{"formula": "SrRu2SiP", "sg": "I4mm", "xc": "rev-vdW-DF2", "electronic density of states near the Fermi level (within about 0.4 eV) [states/eV per atom]": 0.451}